crystal; space group; theory; result
Sr4Sn3O10; Cmce; r2SCANh; volume of the unit cell (Z = 4) 1030 Å³
BeAsP; P4_12_12, No. 92; HSE06 hybrid DFT; "volume of the unit cell 428.4 Å³; number of formula units Z 8; volume per atom 17.85 Å³"
InB4N2As3; R3m, No. 160; r2SCAN meta-GGA; volume of the unit cell (hexagonal axes, 30 atoms) 377.2 Å³
IrCuO3; C2/m, No. 12; DFT (PBEsol); "volume of the unit cell 224.2 Å³; number of atoms in the cell 20"